Simulation summary

In the lab, HfN (Fm-3m) shows a standard entropy of 45 J/(mol K) (298 K). rocksalt HfN was studied in r2SCAN, harmonic, where its r2SCAN first phonon gap ω<sub>top</sub>/ω<sub>bottom</sub> (no gap = 1) equals 2.71, its r2SCAN zero-point vibrational energy equals 58.2 meV/atom and its vibrational entropy S<sub>vib</sub> at 298 K (r2SCAN) equals 46.4 J/(mol K).
Within DFT-r2SCAN, tetragonal CaPd<sub>4</sub>Au<sub>8</sub> in I4/mmm, #139 is found to have an energy above the convex hull of 32 meV/atom, an E<sub>coh</sub> of 3.79 eV per atom, a DOS at the Fermi level of 0.34 per eV per atom, a γ<sub>band</sub> of 10.4 mJ/(mol K²), a density ρ of 14.36 g/cm3 and a SOC-corrected formation energy of -0.259 eV per atom.